1. orthorhombic Ti2P (space group Pnnm, #58), (031) facet: r2SCAN electron work function 3.90 eV
2. triclinic C20H18CoN6O10 (space group P-1, #2): r²SCAN+rVV10 Curie–Weiss temperature -0.098 K
3. tetragonal Co2YP2 (space group I4/mmm, #139): r2SCAN total magnetic moment per atom 0.00 Bohr magnetons per atom
4. orthorhombic Sc2Te3(001) grown on orthorhombic Ag3PS4(100): r²SCAN+rVV10 with HSE06 band edges E_v(Sc2Te3) - E_v(Ag3PS4) 2.34 eV, E_c(Sc2Te3) - E_c(Ag3PS4) 0.377 eV